DFT results

[r2SCAN] Al3Te5 [Pmma]: heat of formation = -0.5 eV per atom
[r2SCAN] Nd4O11Re2 [P42/n, No. 86]: average Nd Bader charge = 2.24 e, average Re Bader charge = 2.41 e, average O Bader charge = -1.25 e
[DD-PBE0] Cl4GaHg [P-1, No. 2], -1.2% uniaxial strain parallel to [100]: theoretical band gap Eg = 5.0 eV
[r2SCAN] Ca2Cu6P5 [I4/mmm, No. 139]: bare conduction-electron plasma energy Ep = 3.11 eV, lowest of the three principal unscreened plasma energies = 2.38 eV, lowest plasmon energy ħω_pl = 17.65 eV, solar-weighted absorptance of an optically thick sample = 58 %, T_lum (film thickness 10 nm) = 33 %, hyperbolic bandwidth = 0.00 eV
[r2SCAN] Pt on Cd2SeTe(110): interface energy E_int = 0.43 J/m2
[r2SCAN] lanthanum hafnate pyrochlore: high-frequency dielectric constant = 4.31, ionic dielectric constant ε_ion = 22.6, n = 2.08, birefringence δ = 0.000, sub-gap reflectivity R = 0.122, electronic polarisability = 19.6 Å³ per formula unit
[r2SCAN] KTaSe2 [P-6m2]: lowest optical phonon frequency at Γ (imaginary shown as negative) = 103.9 cm^-1, κl,avg (300 K) = 6.601 W/mK, κL (⊥ c, 300 K) = 7.953 W/mK, c-axis lattice thermal conductivity at 300 K = 3.897 W/mK, lattice thermal conductivity (κxx + κyy + κzz)/3 at 300 K with one isotope per element = 6.726 W/mK
[MS-PBEl] Na2ZnSnSe4 [I-42m]: V/N = 25 Å³/atom
[r2SCAN] As2GaNb5 [I4/mcm, No. 140]: elastic stiffness C11 = 360 GPa, elastic stiffness C12 = 127 GPa, elastic stiffness C13 = 115 GPa, elastic stiffness C33 = 292 GPa, elastic stiffness C44 = 94.8 GPa, elastic stiffness C66 = 115 GPa
[HSE06] Sc6Sn7Cl32 [P-3]: theoretical band gap Eg = 3.4 eV
[r2SCAN] Cd2MgS3 [Imm2, No. 44]: Vzz at the Mg nucleus = 0.184 ×10²¹ V/m², ηQ(Mg) = 0.54, Mg quadrupolar coupling constant CQ (absolute value) = 0.885 MHz, position of the highest-frequency peak in the magnesium NQR spectrum = 0.252 MHz, Vzz at the Cd nucleus = -0.47 ×10²¹ V/m², ηQ(Cd) = 0.51
[r2SCAN] ZnMoO4 [P2/c]: frequency of the highest phonon mode = 907 cm^-1, highest LO phonon frequency at Γ = 899 cm^-1, mean vibrational frequency = 377 cm^-1, TD derived from the average phonon frequency = 724 K, largest phonon band gap = 17 cm^-1, zero-point vibrational energy = 70.2 meV per atom